First-principles data

Ru₅Mo (space group #65), at p = 6 GPa by r2SCAN meta-GGA → calculated bandgap energy 0.00 eV
Ti₃Te₂Se (space group #155) by DFT (PBEsol) → calculated bandgap energy 0.00 eV
AgSbSiO₅ (space group #15) by r²SCAN0 → calculated bandgap energy 4.21 eV
Ga₂Se₂Te (space group #109) by B3LYP → calculated bandgap energy 2.95 eV